Calculated properties

formula	symmetry	theory	calculated VBM–CBM gap [eV]
CaYAgZn	P4mm, tetragonal	r²SCAN	0.0
MgH<sub>12</sub>TeO<sub>9</sub>	R3, rhombohedral	HSE	5.9
C<sub>9</sub>H<sub>18</sub>N<sub>4</sub>O<sub>2</sub>	P-1, triclinic	r²SCAN+rVV10	4.4
Ru2CoNi2Al3	R3m	HSEsol	0.0